Calculated properties

- yellow TlI: r²SCAN unit cell volume 321.8 Å³, number of atoms in the cell 8